Simulation summary

When Pm-3n V3Si(100) on Ibam Ba2ZnBi2(010) is calculated with r2SCAN+rVV10, the shortest distance across is 3.02 Å and the interface dipole is 1.65 eV.

When NaLiSnO3 (#12) is calculated with r2SCAN meta-GGA, the energy above hull is 8 meV/atom, the cohesive energy is 4.40 eV/atom, the density is 4.93 g/cm³ and the formation energy with spin-orbit coupling is -1.987 eV/atom.

We ran r2SCAN+rVV10 on Rb2ZnCrS4 (Fddd) and found that its energy above hull is 67 meV/atom, its cohesive energy is 3.53 eV/atom and its density is 3.21 g/cm³.

When v_Sr^{0} in double perovskite Sr2CoTeO6 (strontium-rich environment) is calculated with r2SCAN+U, the change of net moment is 0.0 μB.